Q: What does r2SCAN+rVV10 give for cubic KBaP (F-43m)?
A: The net magnetic moment per formula unit is 0.00 μB.

Task: estimate the SCAN+rVV10 result for GdVO4 (P4/nbm) (remark: other calculations of this phase find no net moment).
Answer: magnetic moment 7.00 μB per formula unit

Q: What does LDA give for tetragonal Sr2TiGaN (P4/mmm) (remark: another spin order may be lower)?
A: The magnetic moment per formula unit is 0.82 μB.

Task: estimate the WC result for monoclinic Fe2PtNi (P2/m) (remark: another spin order may be lower).
Answer: total spin moment 6.53 μB/formula unit

Task: estimate the r2SCAN+rVV10 result for Ti3Ta6C7Br2 (P3m1).
Answer: net magnetic moment 0.00 μB/formula unit

Task: estimate the r2SCAN result for triclinic Ti3Pd4Au2 (P-1).
Answer: net magnetic moment 0.00 μB/formula unit

Q: What does r2SCAN give for alpha-GdB3O6 (remark: the magnetic order is undecided)?
A: The net magnetic moment per formula unit is 7.0 μB.

Q: What does r2SCAN give for tetragonal Fe3H (I-4m2)?
A: The net magnetic moment per formula unit is 7.74 μB.